Calculated properties

According to r2SCAN with HSE06 band edges, holmium replacing zinc in Mg₂S₂SeZn (Cmc2₁, No. 36) (remark: further charges may be stable) has a non-4f unpaired-electron count for net charge +1 of 0.00 and a non-4f unpaired-electron count for net charge 0 of 1.
According to r2SCAN with HSE06 band edges, Tb on Sr's site in SrCuTeF (P4/nmm) has a non-4f unpaired-electron count for net charge +1 of 0.00, a non-4f unpaired-electron count for net charge 0 of 1 and a non-4f unpaired-electron count for net charge -1 of 0.00.